r2SCAN+rVV10 run on Tl2SnF2Br4 [C2/m] finished: unit cell volume (18 atoms) = 488.2 Å³